| Formula | Space group | Case | Functional | Remark | Result | observed |
|---|---|---|---|---|---|---|
| trigonal AgO₆TaW | P3̄1c, no. 163 | - | r2SCAN + SOC | - | r2SCAN gap with the coupling 1.86 eV | - |
| cubic AuCr₂S₄ | Fd3̄m, no. 227 | - | r²SCAN | - | states at the Fermi level 0.36 per eV per atom | - |
| orthorhombic Bi₂CuKS₄ | Cmc2₁, no. 36 | bismuth vacancy, Wyckoff position 4a (0, 0.35, 0.21) | r2SCAN with HSE06 band edges | further charges may be stable | emission width at 300 K (electron capture at charge -2) 0.35 eV | - |
| orthorhombic CuGa₅Rh₆ | Cmmm, no. 65 | - | r²SCAN | - | calculated band gap 0.00 eV | - |
| MgNiF6 | R-3 | at 300 K | r2SCAN+U | - | frequency below which heat is carried (50%) 77 cm-1; frequency below which heat is carried (90%) 156 cm-1 | - |
| triclinic Au₂InSbSe₄ | P1, no. 1 | - | HSE06 | - | calculated least direct gap 1.68 eV; calculated band gap with spin-orbit coupling 1.20 eV; calculated least direct gap with spin-orbit coupling 1.62 eV | - |
| orthorhombic AgCa₆Pd₂ | Immm, no. 71 | - | r²SCAN | - | resistivity times mean free path along worst axis 25.7 ×10⁻¹⁶ Ω m² | - |
| hexagonal PSr | P6̄2m, no. 189 | - | r2SCAN+rVV10 | - | elastic constant (C11) 87.2 GPa; elastic constant (C12) 34.6 GPa; elastic constant (C13) 28.4 GPa; elastic constant (C33) 90.0 GPa; elastic constant (C44) 33.1 GPa | - |
| hexagonal AgScSn | P6̄2m, no. 189 | - | HSE06 + SOC | - | undoped Seebeck coefficient (a, 300 K) -6 μV/K; undoped Seebeck coefficient (a, 600 K) 2 μV/K; undoped Seebeck coefficient (a, 900 K) 16 μV/K; undoped Seebeck coefficient (c, 300 K) -26 μV/K; undoped Seebeck coefficient (c, 600 K) -30 μV/K; undoped Seebeck coefficient (c, 900 K) -21 μV/K | - |
| rhombohedral nickel subsulphide | R32, no. 155 | - | r²SCAN | - | product of λ and the phonons' mean square energy in r2SCAN, with any correction for spin-orbit coupling 154 meV²; logarithmic mean energy of the phonons that couple in r2SCAN, with any correction for spin-orbit coupling 25.8 meV | - |
| tetragonal AgNbPd₁₄ | P4/mmm, no. 123 | - | r²SCAN | - | field gradient Vzz (Nb) -2.46 ×10²¹ V/m²; field gradient's asymmetry (Nb) 0.00; quadrupole coupling size (Nb) 19.1 MHz; highest NQR line (Nb) 3.18 MHz; field gradient Vzz (Ag) 1.54 ×10²¹ V/m²; field gradient's asymmetry (Ag) 0.00 | - |
| cotunnite-type manganous fluoride | Pnma, no. 62 | - | r2SCAN+U | - | energy above hull 57 meV/atom; density 4.78 g/cm³ | MnF2 (tetragonal, P42/mnm): density 3.93 g/cm³ |
| tetragonal AuO₂Rb₂ | I4/mmm, no. 139 | - | r2SCAN+rVV10 | - | volume 23.1 Å³/atom | - |
| MgCuGa5 | P4/mmm | - | r²SCAN | - | volume 17.1 Å³/atom | - |
| Fr2TlFeO4 | I-4 | - | r2SCAN+U | - | formation energy -1.37 eV/atom | - |
| Sc6Sn2O | P-3m1 | - | MACE-MPA-0 (machine-learned potential) | - | volume 20.1 Å³/atom | - |
| MnO₃V-I | - | - | r2SCAN+U | - | mean spins with what they induce (Mn) 5 μB; mean spins with what they induce (V) 1 μB | - |
| rhombohedral Ca₂O₈SrV₂ | R3̄, no. 148 | - | HSE06 | - | calculated band gap 5.32 eV | - |
| monoclinic MgO₁₀P₂Ti₂ | P2₁/c, no. 14 | - | r²SCAN | - | electron Frohlich coupling 5.38; hole Frohlich coupling 4.62; hole polaron binding 452 meV; mean longitudinal polar phonon 91 meV | - |
| amorphous InGaZnO4 | - | As on Ga's site, mean over sites | r²SCAN | the same calculation in HSE06 failed its lab check; a learned potential made the glass | transition level above valence band (+2/+1) 1.86 eV; transition level above valence band (+1/0) 0.69 eV; transition level above valence band (+2/0) 1.41 eV | - |
| monoclinic P₂Pt₃ | C2/c, no. 15 | - | r²SCAN | - | states at Fermi level with spin-orbit coupling 0.26 per eV per atom; cohesive energy with spin-orbit coupling 4.87 eV/atom | - |
| Fe3O4 | Cmcm | - | r2SCAN+U | - | formation energy -1.56 eV/atom | Fe3O4 (Fd-3m): formation enthalpy -1118.4 kJ/mol |
| tetragonal MnPt₄W | P4/mmm, no. 123 | - | r²SCAN | - | field gradient's asymmetry (W) 0.00; field gradient Vzz (Mn) -2.69 ×10²¹ V/m²; field gradient's asymmetry (Mn) 0.00; quadrupole coupling size (Mn) 21.5 MHz; highest NQR line (Mn) 6.44 MHz | - |
| Sn5Te6 | R-3m | - | r²SCAN | - | formation energy -0.25 eV/atom | - |
| monoclinic Ga₄O₈Si | C2/m, no. 12 | calculated at 600 K | r²SCAN | - | cubic forces at classical thermal displacements percent of harmonic 18; four phonon percent of heat carrying phonons scattering 11; tunnelling percent of conductivity 14 | - |
| Ba2Pd4Ga3Sn | P-4m2 | - | r²SCAN | - | resistivity times mean free path along worst axis 41.4 ×10⁻¹⁶ Ω m² | - |
| tetragonal GaNbRu₂ | P4/mmm, no. 123 | - | r²SCAN | - | interband ε2 (3 eV) 28; interband ε2 (5 eV) 15 | - |
| monoclinic Na₂P₂Se₆Tl₂ | C2/m, no. 12 | - | r2SCAN+rVV10 | - | energy above hull 69 meV/atom; cohesive energy 3.07 eV/atom; density 4.83 g/cm³; formation energy with spin-orbit coupling -0.523 eV/atom | - |
| tetragonal Ag₂Ba₂O₂Te₂Zn | I4/mmm, no. 139 | - | SevenNet-0+D3(BJ) (machine-learned potential) | - | shear modulus (Hill average) 22.17 GPa; Young's modulus (Hill average) 58.85 GPa; elastic constant C11 86.58 GPa; elastic constant C12 58.93 GPa; elastic constant C13 43.26 GPa; elastic constant C33 63.03 GPa | - |
| tetragonal CaO₅Sr₄ | I4/m, no. 87 | holes in the valence band | HSE06 + SOC | - | Seebeck coefficient at 600 K (doping 1e+18 per cm³) 816 μV/K; Seebeck coefficient at 600 K (doping 1e+19 per cm³) 618 μV/K; Seebeck coefficient at 600 K (doping 1e+20 per cm³) 422 μV/K; Seebeck coefficient at 600 K (doping 1e+21 per cm³) 239 μV/K | - |
| CaZrIr4Si4 | P4/mmm | - | HSE06 | - | density of states within about 0.4 eV of the Fermi level 0.224 states/eV per atom | - |
| monoclinic CdMg₂Te₃ | Cc, no. 9 | - | full matrix elements in PBEsol, on HSE06's bands | - | hole mobility from full matrix elements 43 cm²/(V s) | - |